First-principles data

crystal & space group & theory & result \\
\hline
Tl2Se3 & C2/c, #15 & r²SCAN+rVV10 & volume of the conventional unit cell 551.6 Å³; number of atoms in the cell 20 \\
FeCo3Pd2 & P3m1 & EAM (force field) & volume of the unit cell (12 atoms) 151.4 Å³ \\
TiSi2O6 & C222, #21 & GGA-PBE & conventional cell volume 287.8 Å³; number of atoms in the cell 18 \\
Pb3Zn2BaS6 & C2/m, #12 & r2SCAN meta-GGA & unit cell volume 612.4 Å³; number of formula units Z 2 \\